Computed values

[r2SCAN] InNb₂C MAX phase: maximum phonon frequency = 624 1/cm, ⟨ω_ph⟩ = 274 1/cm, first-moment Debye temperature = 525 K, max. phononic bandgap width = 297 1/cm, zero-point energy = 50.9 meV atom⁻¹, specific isochoric heat capacity c_v at T = 298 K = 0.268 J/g·K
[r2SCAN+rVV10] SrTeS₃ (space group Pna2₁): maximum phonon frequency = 372 1/cm, highest Γ-point LO phonon wavenumber = 372 1/cm, ⟨ω_ph⟩ = 166 1/cm, first-moment Debye temperature = 318 K, max. phononic bandgap width = 59 1/cm, zero-point energy = 30.8 meV atom⁻¹